monoclinic Ba2Pd(PO4)2 [C2/m], holes by r²SCAN+SOC (remark: The holes are so heavy that they may hop rather than move in bands, which the calculation assumes) -> Seebeck coefficient (1e+18 cm⁻³ doping, 300 K) 753 uV/K, Seebeck coefficient (1e+19 cm⁻³ doping, 300 K) 555 uV/K, Seebeck coefficient (1e+20 cm⁻³ doping, 300 K) 356 uV/K, Seebeck coefficient (1e+21 cm⁻³ doping, 300 K) 149 uV/K
CuAu-ordered CuInTe2 [P-4m2], electrons by HSE06+SOC -> Seebeck coefficient (1e+18 cm⁻³ doping, 300 K) -313 uV/K, Seebeck coefficient (1e+19 cm⁻³ doping, 300 K) -154 uV/K, Seebeck coefficient (1e+20 cm⁻³ doping, 300 K) -49 uV/K